Compound; Symmetry; Theory; Volume of the conventional unit cell [Å³]; Number of formula units Z; Volume per atom [Å³]
CaTl2Te4; Cccm; LDA; 921.3; 4; 32.90